Calculated properties

orthorhombic Mg3ZnSeS2Te (space group Pmm2), Pmm2 configuration, 29% heteroatomic pairs by PET-OMat-S (machine-learned potential) => energy relative to the Pmm2 order with 57% unlike pairs -2.561 meV/atom